Calculated properties

Task: estimate the r2SCAN+rVV10 result for Ta4GeSi in I422.
Answer: unit-cell volume 195.7 Å³ and number of formula units Z 2

Task: estimate the r2SCAN+rVV10 result for KZnAsO4 in I-4.
Answer: unit-cell volume 235.1 Å³, number of atoms in the cell 14 and volume per atom 16.79 Å³